Compound, Space group, System, measured, Theory, Remark, Electronic heat capacity coefficient γ [mJ/(mol K²)]
rhombohedral Mn2Fe2Ni3, R3m, at 15 GPa, -, PBEsol+DMFT, -, 55.601
orthorhombic Mg4CuSe5, Immm, -, -, PBEsol+DMFT, -, 5.89
γ-molybdenum monocarbide (MoC), P-6m2, +1% biaxial strain in the (10-10) plane, "unstrained MoC (phase not stated): Sommerfeld coefficient = 4.4 mJ/(mol K²) (nearly stoichiometric, composition closest to 1:1)", PBEsol+DMFT, -, 1.042
Ta2CrFeRu2, C2/m, +1.5% uniaxial strain along [100], -, PBEsol+DMFT, -, 26.790
ZrMnGe, -, "(001) film, about 14 Å thick (on the ordered crystal's own axes)", -, PBEsol+DMFT, -, 18.342
HfNi7As2, I4/mmm, -, -, PBEsol+DMFT, -, 21.19
trigonal TiMoSSe3, P3m1, -, -, PBEsol+DMFT, -, 2.934
niobium (Nb), -, -, Sommerfeld coefficient = 7.79 mJ/(mol K²) (bcc), PBEsol+DMFT, -, 3.998
monoclinic CoIrAl2Cu2, C2/m, -, -, PBEsol+DMFT, "doubtful: the cells may differ in a second way, such as a distortion that only some of them made, so their differences needn't come from the stated change", 9.858
Ti4Sn2CP, P-3m1, 1 + 1 superlattice, -, PBEsol+DMFT, -, 11.776
tetragonal MnIr4Al5, P4/mmm, on the lattice of MnCo4Al5, -, PBEsol+DMFT, -, 21.15
Co2N, Pnnm, -, -, PBEsol+DMFT, -, 14.547
hexagonal IrCo5, P-62m, -, -, PBEsol+DMFT, -, 69.18
orthorhombic Co3Pt2Ni3, Pmmm, -, -, PBEsol+DMFT, -, 190.00
tetragonal YFe2GeP, I4mm, "+2.4% uniaxial strain along [110], other dimensions held", -, PBEsol+DMFT, -, 7.820
orthorhombic Co3Si, Cmcm, -, -, PBEsol+DMFT, -, 43.96
trigonal VPt2S6, P-3m1, at 2 GPa, -, PBEsol+DMFT, -, 37.377
La2NiS4, Fmmm, -, -, PBEsol+DMFT, -, 16.317
TiSi, P213, -, -, PBEsol+DMFT, -, 5.538
orthorhombic SrNiAuZn2, Cmcm, -, -, PBEsol+DMFT, -, 6.720
monoclinic PtV2S4Se2, C2/m, -, -, PBEsol+DMFT, -, 6.399
tetragonal RhAg4, I4/m, +2.4% uniaxial strain along [001], -, PBEsol+DMFT, -, 6.550
tetragonal La3ZrIr2Rh2, P4mm, -, -, PBEsol+DMFT, -, 11.464
tetragonal MgRhCu2, I-4m2, on the lattice of MgAgCu2, -, PBEsol+DMFT, -, 5.788